Calculated properties

## LaMg$_{2}$VN$_{4}$ (space group Pmn2$_{1}$, #31)
HSE results
theoretical smallest valence-to-conduction band separation at the same k-point: 3.53 eV
theoretical energy gap including spin-orbit interaction: 3.48 eV

## amorphous TeO$_{2}$, vacancy on the O site, arithmetic mean over sites
HSE results
remark: this method missed its lab check; a learned potential made the glass; only 1 of 6 sites gave a value
0 → -1 charge transition level above the valence band top, atoms fixed in the relaxed structure of charge state 0: 3.96 eV
E$_{C}$ − E$_{t}$, vertical transition 0 → -1: -0.02 eV

## C$_{6}$H$_{12}$N$_{2}$O$_{5}$S (space group P$\bar{1}$, #2)
r2SCAN+rVV10 results
elastic shear modulus: 8.4 GPa
Young's modulus: 22.3 GPa
Poisson's ratio σ: 0.33
ρ$_{calc}$: 1.74 g/cm³
bulk modulus B: 18.9 GPa
elastic anisotropy index Aᵁ: 2.4

## IrAsSe (space group Pca2$_{1}$, #29), n-type carriers
HSE06 with spin–orbit coupling results
maximum S²σ/τ at 300 K for abs(S) ≥ 100 μV/K: 3.2 ×10¹⁰ W/(m K² s)
maximum S²σ/τ at 600 K for abs(S) ≥ 100 μV/K: 11 ×10¹⁰ W/(m K² s)

## CuAuAl (space group I4mm, #107)
r²SCAN results
width of the hyperbolic frequency range: 0.00 eV
average interband ε₂ between 800 and 2500 nm: 16

## TiNb$_{2}$Ir$_{3}$ (space group Cmmm, #65)
r²SCAN results
mean Bader charge on titanium atoms: 1.52 e
mean Bader charge on niobium atoms: 1.26 e
mean Bader charge on iridium atoms: -1.35 e

## Pr$_{5}$GdO$_{8}$ (space group P3m1, #156)
HSE results
remark: 4f levels left out
theoretical energy band gap: 1.2 eV

## indium monotelluride (space group Fm$\bar{3}$m, #225), I substitutional on Te, substitution level 1/16
r2SCAN+D4 results
remark: doubtful: it includes the strain energy of another functional's geometry
ΔE$_{sub}$: 0.0 eV

## GeLi2S4Zn (space group I-42m)
HSE results
theoretical lowest direct band-gap energy E$_{dir}$: 3.411 eV
expt.: GeLi2S4Zn (β, monoclinic, Pc): band gap 3.49 eV

## Ca$_{3}$BPO$_{3}$ (space group P6$_{3}$/mmc, #194)
PBEsol+D3(BJ) results
lowest q = 0 optical phonon frequency ν$_{opt}$ (minus sign if imaginary): 88.28 cm-1

## WMoGe$_{4}$, (110)-cut slab, approximately 9 Å thick, with V on the outermost Mo sites
HSE12 results
remark: doubtful
vacuum work function: 4.5 eV

## Ba$_{2}$MgInZn$_{2}$Ga$_{4}$ (space group C222, #21)
GGA-PBEsol results
polycrystalline P-wave velocity: 4.051 km s⁻¹
speed of sound (shear waves, polycrystal): 2.449 km s⁻¹
elastic-constant Debye temperature T$_{D}$: 283.6 K

## PrMg(110)/ScSi(010) interface
r2SCAN+rVV10 results
work of separation (WoS): 1.64 J m⁻²
minimum interfacial distance: 3.04 Å
ΔΦ (PrMg relative to ScSi): 0.85 eV

## Li$_{3}$CuNp$_{2}$Se$_{6}$ (space group C2/m, #12)
r2SCAN shifted to the HSE06 gap results
theoretical blueshift of the absorption onset from the bandgap: 0.04 eV
direct absorption edge (α = 10 μm⁻¹): 1.65 eV
direct absorption coefficient at 589 nm: 11 per μm
limiting efficiency of a 0.5-micrometre-thick solar cell based on the direct absorption spectrum: 29.1 %

## Sn$_{4}$SiS$_{6}$ (space group Cc, #9)
r2SCAN+rVV10 results
remark: elastically unstable
stiffness matrix element C$_{11}$: 40.9 GPa
stiffness matrix element C$_{12}$: 19.6 GPa
stiffness matrix element C$_{13}$: 13.6 GPa
stiffness matrix element C$_{22}$: 41.5 GPa
stiffness matrix element C$_{23}$: 12.8 GPa
stiffness matrix element C$_{33}$: 49.3 GPa

## VMn$_{3}$Pd$_{12}$ (space group P4/mmm, #123)
r²SCAN results
formation enthalpy: -0.3 eV atom⁻¹

## Y$_{2}$Pd$_{2}$Sn (space group Immm, #71)
r²SCAN results
bulk modulus: 99 GPa

## holmium phosphate (space group I4$_{1}$/amd, #141), n-type carriers
HSE results
Seebeck coefficient at 900 K and a carrier concentration of 1e+18 cm⁻³: -802 μV/K
Seebeck coefficient at 900 K and a carrier concentration of 1e+19 cm⁻³: -603 μV/K
Seebeck coefficient at 900 K and a carrier concentration of 1e+20 cm⁻³: -406 μV/K
Seebeck coefficient at 900 K and a carrier concentration of 1e+21 cm⁻³: -214 μV/K

## Y3PtAu2 (space group P4/mmm)
r²SCAN results
average Bader volume of Y: 15.2 Å³
average Bader volume of Pt: 29.2 Å³
average Bader volume of Au: 29.8 Å³

## La$_{4}$RhGe (space group C2/c, #15)
r²SCAN results
mean atomic volume: 29 Å^3/atom

## C2H3AgN6O2 (space group P21/c)
r2SCAN+rVV10 results
N 2p PDOS per atom integrated over occupied states: 2.9
occupied N 2p band centre relative to the VBM: -5.40 eV
H 1s PDOS per atom integrated over occupied states: 0.7
occupied H 1s band centre relative to the VBM: -6.03 eV

## V$_{3}$MoN$_{4}$ (space group P$\bar{6}$m2, #187)
HSE results
bulk modulus: 386 GPa

## Y$_{3}$AsO$_{7}$ (space group Cmcm, #63), holes in the valence band
HSE06 with spin–orbit coupling results
Seebeck coefficient at 300 K and a carrier concentration of 1e+18 cm⁻³: 560 μV/K
Seebeck coefficient at 300 K and a carrier concentration of 1e+19 cm⁻³: 363 μV/K
Seebeck coefficient at 300 K and a carrier concentration of 1e+20 cm⁻³: 177 μV/K
Seebeck coefficient at 300 K and a carrier concentration of 1e+21 cm⁻³: 55 μV/K

## amorphous Al–Nb–O (26.4 at.% Al, 9.7 at.% Nb and 63.9 at.% O)
r2SCAN+rVV10 results
remark: a learned potential made the glass
harmonic vibrational heat capacity per unit mass at 500 K: 0.801 J/g·K
harmonic vibrational heat capacity per unit mass at 600 K: 0.840 J/g·K

## TlPuVCl$_{6}$ (space group P$\bar{3}$1c, #163)
r2SCAN+U results
principal EFG component V$_{zz}$ at the Tl site: -3.89 ×10²¹ V/m²
Tl quadrupolar asymmetry parameter η$_{Q}$: 0.20
principal EFG component V$_{zz}$ at the V site: -0.169 ×10²¹ V/m²
V quadrupolar asymmetry parameter η$_{Q}$: 0.68
magnitude of the V quadrupole coupling constant: 0.213 MHz
V NQR frequency ν$_{NQR}$ (highest line): 0.043 MHz

## K6BaCl8 (space group Fm-3m)
r2SCAN+rVV10 results
theoretical smallest valence-to-conduction band separation at the same k-point: 5.87 eV

## LaMn$_{3}$Ga$_{4}$O$_{12}$ (space group Im$\bar{3}$, #204)
r2SCAN+U results
average Bader volume of La: 15.9 Å³
average Bader volume of Mn: 8.9 Å³
average Bader volume of Ga: 6.8 Å³
average Bader volume of O: 11.2 Å³

## ScInN$_{2}$ (space group P4/nmm, #129)
LDA (VWN) results
direction-averaged hole mass m$_{h}$ (harmonic mean): 0.492 m₀

## CsMgPuF$_{6}$ (space group Imma, #74)
r²SCAN results
separation of the two highest valence bands in the VBM spin channel: 0.00 eV

## MnRh$_{4}$Ga$_{3}$ (space group R$\bar{3}$m, #166)
r²SCAN results
mean Bader charge on manganese atoms: 0.88 e
mean Bader charge on rhodium atoms: -0.69 e
mean Bader charge on gallium atoms: 0.62 e

## C$_{37}$H$_{28}$O$_{4}$ (space group I$\bar{4}$, #82)
r2SCAN+rVV10 results
electron effective mass m$_{n}$* (density of states): 7.8 m₀
conduction-band effective DOS at 300 K: 5.5e+20 cm⁻³
spacing of the two lowest CBs: 0.01 eV
m$_{h}$: 8.7 m₀
hole DOS effective mass: 8.2 m₀
valence band effective density of states N$_{v}$ at 300 K: 5.9e+20 cm⁻³

## La3AlVS7 (space group P63)
r²SCAN results
percentage change in lattice constant a for a volume change of 1%: 0.22
percent expansion of the c axis for 1% volume expansion: 0.56